Computed values

| compound | symmetry | system | theory | lattice thermal conductivity along c at 300 K by the Boltzmann equation in HSE06 [W/(m K)] |
|---|---|---|---|---|
| Be2PN3 | Cmc21 | temperature: 300, grain: 20 | HSE06 | 149.49 |
| double perovskite Ba₂InTaO₆ | - | temperature: 300 | HSE06 | 5.80 |